Simulation summary

compound & symmetry & method & result \\
\hline
SrZnO₂ & R-3m & vdW-DF2 & unit-cell volume (hexagonal axes) 242.2 Å³; number of atoms in the cell 12 \\
Sc₃AlO₆ & R-3 & HSE06 & cell volume V (hexagonal axes, 60 atoms) 657.0 Å³; volume per atom 10.95 Å³ \\
NiGe₂F₆ & Pa-3 & r2SCANh & conventional cell volume (Z = 4) 583.9 Å³ \\
GeBi₄Te₇ & P-3m1 & BEEF-vdW & unit cell volume (Z = 1) 429.9 Å³; volume per atom 35.83 Å³ \\
SbSeS & P3m1 & PBEsol & cell volume V (3 atoms) 72.24 Å³ \\
Ca2MoCu & Immm & r²SCAN & volume of the conventional unit cell 4302 Å³; number of formula units Z 40; volume per atom 26.89 Å³ \\
CoNiCuAl₃ & Amm2 & PBEsol & unit-cell volume (12 atoms) 147.5 Å³ \\
CrB-type YSi & Cmcm & OFR2 & volume of the unit cell 170.4 Å³; number of atoms in the cell 8; volume per atom 21.31 Å³ \\
BaSrZr₂O₆ & P4/mmm & PBE & cell volume V (10 atoms) 148.7 Å³; volume per atom 14.87 Å³ \\
Al₃NiPt₄ & I4/mmm & PET-OMat-S (machine-learned potential) & volume of the conventional unit cell 226.7 Å³; number of formula units Z 2; volume per atom 14.17 Å³ \\
MnCo2InN & P4/mmm & PBEsol & cell volume 55.87 Å³; number of formula units Z 1 \\
Rb2HCl & P4/mmm & r²SCAN & cell volume 133.1 Å³; number of formula units Z 1 \\
Cu₂ZnHfSe₄ & I-42m & r²SCAN & conventional cell volume 366.6 Å³; number of formula units Z 2 \\
Pt & - & r²SCAN & unit-cell volume 61.31 Å³; number of atoms in the cell 4 \\
C49 ZrSi₂ & - & PET-OMat-S (machine-learned potential) & unit cell volume (Z = 4) 202.1 Å³; volume per atom 16.84 Å³ \\
LaAu₂ZnGa & I-4m2 & r²SCAN & unit cell volume (10 atoms) 210.0 Å³; volume per atom 21.00 Å³ \\
Ga₂SSe₂ & I4₁md & LDA & cell volume V (20 atoms) 524.0 Å³; volume per atom 26.20 Å³ \\
Ta₂VCN₂ & Amm2 & PET-OMat-S (machine-learned potential) & conventional cell volume 133.9 Å³; number of formula units Z 2; volume per atom 11.16 Å³ \\
GaIn₃P₃As & Pm & MACE-MPA-0+D3(BJ) (machine-learned potential) & cell volume V (8 atoms) 201.1 Å³ \\
CaC₂ & I4/mmm & PBEsol & cell volume V 92.84 Å³; number of formula units Z 2 \\
FrRbSe₄ & C2/m & SG4 & unit cell volume (Z = 2) 399.7 Å³ \\
LiCrSn₂Se₆ & P-31m & r2SCAN+rVV10 & unit cell volume 238.7 Å³; number of formula units Z 1 \\
Zr6NiGa2 & P-62m & r²SCAN & unit cell volume (Z = 1) 179.6 Å³; volume per atom 19.95 Å³ \\
barite-type BaCrO₄ & - & r²SCAN & volume of the unit cell (24 atoms) 369.5 Å³ \\
pyrochlore iridate Y₂Ir₂O₇ & - & PBEsol & conventional cell volume 1033 Å³; number of formula units Z 8 \\
InGaN₂ & R-3m & PBEsol & cell volume V (hexagonal axes) 131.9 Å³; number of atoms in the cell 12 \\
K₂FBr & R-3m & PBEsol & unit cell volume (hexagonal axes) 311.5 Å³; number of formula units Z 3 \\
Pb₂SnTiO₆ & P4/mmm & r²SCAN & unit cell volume 129.3 Å³; number of atoms in the cell 10; volume per atom 12.93 Å³ \\
Zr₄TaN₄ & I4/m & PET-OMAD-S (machine-learned potential) & volume of the unit cell (Z = 2) 227.8 Å³ \\
HfZrTa₂Ge₂ & I4mm & r²SCAN & unit cell volume (12 atoms) 221.1 Å³ \\
Mo3Cr5 & P4/mmm & PBEsol & cell volume V (8 atoms) 102.1 Å³; volume per atom 12.77 Å³ \\
Si8C5Ge3 & Pm & r²SCAN & cell volume V 215.0 Å³; number of formula units Z 1 \\